Simulation summary

crystal & symmetry & functional & result \\
\hline
monoclinic Ba$_{2}$AgIn & P2$_{1}$/m & r2SCAN & minimum Ag–In interatomic distance 2.86 Å; minimum Ba–Ag interatomic distance 3.39 Å \\
LaMg3Zn2 & C2/m & r2SCAN & Zn–Zn nearest-neighbor distance 2.39 Å; minimum Mg–Zn interatomic distance 2.72 Å; minimum La–Zn interatomic distance 3.26 Å \\
monoclinic Ag$_{4}$SiS$_{4}$ & C2 & r2SCAN & minimum Si–S interatomic distance 2.14 Å; minimum Ag–S interatomic distance 2.50 Å \\
orthorhombic ZrAl$_{2}$Ge$_{2}$ & Cmcm & r2SCAN & minimum Al–Ge interatomic distance 2.70 Å; Ge–Ge nearest-neighbor distance 2.71 Å; minimum Zr–Ge interatomic distance 2.82 Å \\
tetragonal VFeNiPt & I$\bar{4}$m2 & r2SCAN & minimum Fe–Pt interatomic distance 2.63 Å; minimum V–Ni interatomic distance 2.63 Å \\
tetragonal CePt$_{2}$GaSi & P4/nmm & r2SCAN & minimum Pt–Si interatomic distance 2.36 Å; minimum Pt–Ga interatomic distance 2.57 Å; minimum Ce–Pt interatomic distance 3.20 Å \\
tetragonal La$_{3}$Ga$_{2}$ & P4/mbm & r2SCAN & Ga–Ga nearest-neighbor distance 2.58 Å; minimum La–Ga interatomic distance 3.20 Å \\
MnCo3Si4 & R3 & r2SCAN & minimum Mn–Si interatomic distance 2.25 Å; minimum Co–Si interatomic distance 2.28 Å \\